cubic Cu (copper) (Im-3m) / r2SCAN meta-GGA / distance between nearest copper atoms 2.46 angstrom